Computed values

## CaMgAuAl (Cmc21)
r²SCAN results
e-ph coupling constant: 0.305
average distance an electron travels between collisions at 300 K: 10.48 nm